Within r²SCAN+rVV10, TlAuSe (P4/nmm) is found to have a net moment per formula unit of 0.00 μB. TlCu₃In₆GeTeSe₁₂ (R3) was studied in r²SCAN+rVV10, where its net moment per formula unit equals 0.00 μB.